Calculated properties

NiPoF6 in R-3
functional: r2SCAN+U
cell volume V (hexagonal axes): 345.6 Å³
number of atoms in the cell: 24

ZrPtS4 in P2/m
functional: rev-vdW-DF2
cell volume: 122.0 Å³
number of atoms in the cell: 6
volume per atom: 20.33 Å³